{"compound": "Al2CoMn", "space_group": "I4/mmm, #139", "method": "DFT-r2SCAN", "volumetric mass density [g/cc]": 5.56, "E_hull (compound itself excluded from the hull) [meV/atom]": 80, "cohesive energy (E_coh) [eV per atom]": 4.14, "DOS(EF) [per eV per atom]": 0.40}
{"compound": "SnHfSe3Te", "space_group": "P3m1, #156", "method": "r²SCAN+rVV10", "volumetric mass density [g/cc]": 6.742, "average nearest-neighbor distance [angstrom]": 2.727, "length of lattice vector a [angstrom]": 3.842, "c [angstrom]": 12.75, "avg. NN distance at the Sn site (6 neighbors) [angstrom]": 2.719}
{"compound": "Ag2S3", "space_group": "Fdd2, #43", "method": "r²SCAN+rVV10", "volumetric mass density [g/cc]": 4.64}
{"compound": "Ga5Ge", "space_group": "Cmmm, #65", "method": "DFT-r2SCAN", "volumetric mass density [g/cc]": 6.40, "E_hull (compound itself excluded from the hull) [meV/atom]": 202, "DOS(EF) [per eV per atom]": 0.36}
{"compound": "SnInS3", "space_group": "P-31m, #162", "method": "r²SCAN+D3(BJ)", "volumetric mass density [g/cc]": 4.459, "average nearest-neighbor distance [angstrom]": 2.473, "length of lattice vector a [angstrom]": 6.498, "c [angstrom]": 6.716, "avg. NN distance at the Sn site (4 neighbors) [angstrom]": 2.481}
{"compound": "Zn2Ni4CoFeC2", "space_group": "I4/mmm, #139", "method": "DFT-r2SCAN", "volumetric mass density [g/cc]": 8.150, "average nearest-neighbor distance [angstrom]": 2.004, "length of lattice vector a [angstrom]": 5.301, "c [angstrom]": 7.314, "avg. NN distance at the Fe site (2 neighbors) [angstrom]": 1.824}
{"compound": "Ir9In7S24", "space_group": "C2/m, #12", "method": "r²SCAN+rVV10", "volumetric mass density [g/cc]": 6.71, "E_hull (compound itself excluded from the hull) [meV/atom]": 38, "cohesive energy (E_coh) [eV per atom]": 4.58}
{"compound": "Y5AlSe4", "space_group": "I4/m", "method": "DFT-r2SCAN", "volumetric mass density [g/cc]": 5.28, "E_hull (compound itself excluded from the hull) [meV/atom]": 3, "cohesive energy (E_coh) [eV per atom]": 5.15, "DOS(EF) [per eV per atom]": 0.31}
{"compound": "KSr4B3O9", "space_group": "Ama2, #40", "method": "DFT-r2SCAN", "volumetric mass density [g/cc]": 4.13, "E_hull (compound itself excluded from the hull) [meV/atom]": -31, "cohesive energy (E_coh) [eV per atom]": 6.06, "measured": "density = 4.143 g/cm³ (powder, X-ray density, X-ray diffraction)"}
{"compound": "NbB3", "space_group": "C2/c", "method": "DFT-r2SCAN", "volumetric mass density [g/cc]": 6.02}
{"compound": "Nb6InSi", "space_group": "F4132", "method": "DFT-r2SCAN", "volumetric mass density [g/cc]": 8.19, "E_hull (compound itself excluded from the hull) [meV/atom]": 39, "cohesive energy (E_coh) [eV per atom]": 5.96, "DOS(EF) [per eV per atom]": 1.19}
{"compound": "Bi3GaTe6", "space_group": "P3m1", "method": "r²SCAN+rVV10", "volumetric mass density [g/cc]": 7.06, "E_hull (compound itself excluded from the hull) [meV/atom]": 30, "cohesive energy (E_coh) [eV per atom]": 2.84}
{"compound": "AlIn5As4Sb2", "space_group": "Pmm2, #25", "method": "DFT-r2SCAN", "volumetric mass density [g/cc]": 5.347, "average nearest-neighbor distance [angstrom]": 2.631, "length of lattice vector a [angstrom]": 4.368, "unit-cell edge length b [angstrom]": 13.16, "c [angstrom]": 6.182, "avg. NN distance at the As site (4 neighbors) [angstrom]": 2.642}
{"compound": "AlScMg12Li2O16", "space_group": "P4/mmm, #123", "method": "r²SCAN+rVV10", "volumetric mass density [g/cc]": 3.58, "E_hull (compound itself excluded from the hull) [meV/atom]": 15, "cohesive energy (E_coh) [eV per atom]": 5.50}
{"compound": "CeRu3B2", "space_group": "P6/mmm", "method": "DFT-r2SCAN", "volumetric mass density [g/cc]": 9.79, "E_hull (compound itself excluded from the hull) [meV/atom]": -23, "cohesive energy (E_coh) [eV per atom]": 6.41, "DOS(EF) [per eV per atom]": 0.65}
{"compound": "amorphous Si0.48Y0.36Ta0.16O1.9", "method": "a learned potential", "specific mass [g/cc]": 4.283, "number density (ρN) [atoms/nm³]": 71.358, "mean cation co-ordination number": 5.183}
{"compound": "Sn2Cu2Si3P6", "space_group": "I-42m, #121", "method": "DFT-r2SCAN", "volumetric mass density [g/cc]": 3.92, "E_hull (compound itself excluded from the hull) [meV/atom]": 97, "cohesive energy (E_coh) [eV per atom]": 3.86}
{"compound": "amorphous Fe46B31Co13Hf10", "method": "DFT-r2SCAN", "remark": "a learned potential made the glass", "specific mass [g/cc]": 8.59}
{"compound": "GaV2Ti", "space_group": "Cmcm, #63", "method": "DFT-r2SCAN", "volumetric mass density [g/cc]": 6.17}
{"compound": "CeMo2Si2C", "space_group": "P4/mmm", "method": "DFT-r2SCAN", "volumetric mass density [g/cc]": 6.97}
{"compound": "Al2ScSi2", "space_group": "P-3m1, #164", "method": "DFT-PBEsol", "volumetric mass density [g/cc]": 2.840, "average nearest-neighbor distance [angstrom]": 2.537, "length of lattice vector a [angstrom]": 4.119, "c [angstrom]": 6.173, "avg. NN distance at the Sc site (6 neighbors) [angstrom]": 2.806}
{"compound": "zinc-blende indium phosphide", "method": "r²SCAN+rVV10", "volumetric mass density [g/cc]": 4.75, "E_hull (compound itself excluded from the hull) [meV/atom]": -251, "cohesive energy (E_coh) [eV per atom]": 3.45, "measured": "density = 4.79 g/cm³ (cubic), cohesive energy = 3.48 eV per atom"}
{"compound": "TcTa", "space_group": "Pm-3m, #221", "method": "DFT-r2SCAN", "volumetric mass density [g/cc]": 14.54, "E_hull (compound itself excluded from the hull) [meV/atom]": -182, "cohesive energy (E_coh) [eV per atom]": 7.66, "DOS(EF) [per eV per atom]": 0.21}
{"compound": "amorphous Hf0.67Ba0.18La0.15O1.745", "method": "r²SCAN+rVV10", "remark": "a learned potential made the glass", "gravimetric density [g/cc]": 7.905, "modulus of elasticity [GPa]": 93.585, "mean number of nearest neighbours around a cation": 6.418, "average bond distance [angstrom]": 2.297, "formation energy [eV per atom]": -3.669}
{"compound": "PdSrO3", "space_group": "Cmcm, #63", "method": "DFT-r2SCAN", "volumetric mass density [g/cc]": 6.55, "E_hull (compound itself excluded from the hull) [meV/atom]": 23, "cohesive energy (E_coh) [eV per atom]": 4.48}
{"compound": "amorphous Hf59Al41 oxynitride with 42% N", "method": "r²SCAN+rVV10", "remark": "a learned potential made the glass", "specific mass [g/cc]": 7.57}
{"compound": "Fe4Sr3O9", "space_group": "Pm, #6", "method": "DFT-PBEsol", "volumetric mass density [g/cc]": 4.73, "E_hull (compound itself excluded from the hull) [meV/atom]": 148}
{"compound": "Zr7N8", "space_group": "P-1, #2", "method": "DFT-PBEsol", "volumetric mass density [g/cc]": 6.71, "E_hull (compound itself excluded from the hull) [meV/atom]": -7, "DOS(EF) [per eV per atom]": 0.23}
{"compound": "Ga3CoSc3Ge2", "space_group": "P-62m, #189", "method": "DFT-r2SCAN", "volumetric mass density [g/cc]": 6.073, "average nearest-neighbor distance [angstrom]": 2.571, "length of lattice vector a [angstrom]": 6.630, "c [angstrom]": 3.937, "avg. NN distance at the Co site (9 neighbors) [angstrom]": 2.550}
{"compound": "CdNiCoMn", "space_group": "F-43m, #216", "method": "DFT-r2SCAN", "volumetric mass density [g/cc]": 8.721, "average nearest-neighbor distance [angstrom]": 2.602, "length of lattice vector a [angstrom]": 6.010, "avg. NN distance at the Cd site (8 neighbors) [angstrom]": 2.602}
{"compound": "Sn2Al2Y3", "space_group": "Immm, #71", "method": "r²SCAN+rVV10", "volumetric mass density [g/cc]": 5.26, "E_hull (compound itself excluded from the hull) [meV/atom]": 63, "cohesive energy (E_coh) [eV per atom]": 4.62, "DOS(EF) [per eV per atom]": 0.59}
{"compound": "AlNi14Nb", "space_group": "P4/mmm, #123", "method": "DFT-r2SCAN", "volumetric mass density [g/cc]": 8.86}